Ta4Ti3 (P6/mmm)
functional: SevenNet-l3i5 (machine-learned potential)
cell volume: 124.2 Å³
number of atoms in the cell: 7
volume per atom: 17.75 Å³

GeO6SnZn2 (R3)
functional: PBE
cell volume (hexagonal axes, 30 atoms): 325.3 Å³